Task: estimate the DFT-r2SCAN result for trigonal K3 O8 P2 Sc1 [P-3, trigonal].
Answer: centre of the most intense infrared absorption band 955 cm^-1, integrated molar absorption coefficient of the strongest IR band 2812 km/mol, total IR intensity 10633 km/mol and highest polar longitudinal optical phonon frequency 1182 cm^-1

Task: estimate the DFT-r2SCAN result for orthorhombic In1 Rh1 Ru1 Sc1 [Pmmm, orthorhombic].
Answer: superconducting Tc (mu* = 0.10) 0.00 K and superconducting Tc (mu* = 0.16) 0.00 K